{"compound": "CsIn(TeO3)Br2", "space_group": "P-1, no. 2", "method": "hybrid DFT (HSE06)", "unit cell volume (Z = 2) [Å³]": 449.3}
{"compound": "TaZnPd6", "space_group": "P-6m2, no. 187", "method": "DFT (r2SCAN)", "unit cell volume [Å³]": 119.1, "number of atoms in the cell": 8}
{"compound": "Si2GeSn", "space_group": "Fmm2", "method": "DFT (r2SCAN)", "unit cell volume (16 atoms) [Å³]": 406.9, "volume per atom [Å³]": 25.43}
{"compound": "ordered Sr0.5Ca0.5F2", "space_group": "R-3m, no. 166", "method": "PBE+D3(BJ)", "unit cell volume (hexagonal axes, 18 atoms) [Å³]": 272.9, "volume per atom [Å³]": 15.16}
{"compound": "Ca2HfS2Se2", "space_group": "I4/mmm, no. 139", "method": "PET-OMat-S (machine-learned potential)", "unit cell volume (Z = 2) [Å³]": 360.1, "volume per atom [Å³]": 25.72}
{"compound": "Au2In2SnSb", "space_group": "P-4m2, no. 115", "method": "HISS", "unit cell volume [Å³]": 147.1, "number of atoms in the cell": 6}
{"compound": "In", "space_group": "R-3m, no. 166", "method": "DFT (LDA)", "unit cell volume (hexagonal axes, 3 atoms) [Å³]": 75.32, "volume per atom [Å³]": 25.11}
{"compound": "BaAlSiH", "space_group": "P3m1", "method": "PET-OMAD-S (machine-learned potential)", "unit cell volume (Z = 1) [Å³]": 81.42, "volume per atom [Å³]": 20.36}
{"compound": "Na3AsS4", "space_group": "P-421c, no. 114", "method": "PBE+D3(BJ)", "unit cell volume (16 atoms) [Å³]": 333.4}
{"compound": "HoCu11Si", "space_group": "C2/m, no. 12", "method": "DFT (r2SCAN)", "unit cell volume (26 atoms) [Å³]": 332.8, "volume per atom [Å³]": 12.80}
{"compound": "FeCuZn6", "space_group": "P4/mmm, no. 123", "method": "hybrid DFT (HSE06)", "remark": "not the ground state", "unit cell volume [Å³]": 110.8, "number of formula units Z": 1}
{"compound": "ZrSn2Se6", "space_group": "C2/m", "method": "rVV10", "unit cell volume (Z = 2) [Å³]": 484.8}
{"compound": "Ba3NBi", "space_group": "P63/mmc", "method": "DFT (PBE)", "unit cell volume (10 atoms) [Å³]": 355.1}
{"compound": "MgHgIn4S8", "space_group": "F-43m, no. 216", "method": "DFT (r2SCAN)", "unit cell volume [Å³]": 1286, "number of formula units Z": 4}
{"compound": "Hf6CuTe2", "space_group": "P-62m, no. 189", "method": "hybrid DFT (HSE06)", "unit cell volume [Å³]": 186.4, "number of atoms in the cell": 9}
{"compound": "Na2PtH6", "space_group": "Fm-3m", "method": "DFT (PBEsol)", "unit cell volume (36 atoms) [Å³]": 380.1, "volume per atom [Å³]": 10.56}
{"compound": "Ga2Te5", "space_group": "I4/m, no. 87", "method": "DFT (r2SCAN)", "unit cell volume [Å³]": 459.7, "number of formula units Z": 2}
{"compound": "TaWIrPt5", "space_group": "Amm2", "method": "hybrid DFT (HSE06)", "unit cell volume (16 atoms) [Å³]": 242.6, "volume per atom [Å³]": 15.16}
{"compound": "VOCl", "space_group": "C2/m", "method": "rVV10", "unit cell volume [Å³]": 196.6, "number of atoms in the cell": 12, "volume per atom [Å³]": 16.38}
{"compound": "Y4Sc3S8", "space_group": "C2/m, no. 12", "method": "DFT (r2SCAN)", "unit cell volume (30 atoms) [Å³]": 625.2}
{"compound": "TiMg", "space_group": "Pm-3m, no. 221", "method": "DFT (PBE)", "unit cell volume (2 atoms) [Å³]": 37.85}
{"compound": "Rb2Na2SeTe", "space_group": "P4mm, no. 99", "method": "DFT (r2SCAN)", "unit cell volume (6 atoms) [Å³]": 205.5, "volume per atom [Å³]": 34.26}
{"compound": "zinc-blende CdSe", "space_group": "F-43m, no. 216", "method": "PBE+D3(BJ)", "unit cell volume [Å³]": 229.1, "number of formula units Z": 4, "volume per atom [Å³]": 28.63}
{"compound": "SrNiSi2", "space_group": "P21/m, no. 11", "method": "SevenNet-0 (machine-learned potential)", "unit cell volume (8 atoms) [Å³]": 147.8, "volume per atom [Å³]": 18.48}